Simulation summary

Compound; Case; Theory; Net spin moment (charge +2) [μB]
cubic In2O3; Ti–Sn defect pair (TiIn–SnIn); DFT-HSE06; 0